Simulation summary

Calculations on FeU2S5 (C2/c) with DFT-r2SCAN yield a valence-band hole effective mass at an angle of 7° to the reciprocal axis c* of 3.0 m0, a hole band mass in a direction inclined at 7° to [100] of 3.6 m0 and a hole effective mass along b of 11 m0.